First-principles data

CaAgF4 (space group No. 140) by r²SCAN -> total magnetic moment per formula unit 0.00 μB